With r2SCAN+rVV10, we obtain for BaCa2Br6 (C2/c, No. 15) a unit cell volume (36 atoms) of 1218 Å³.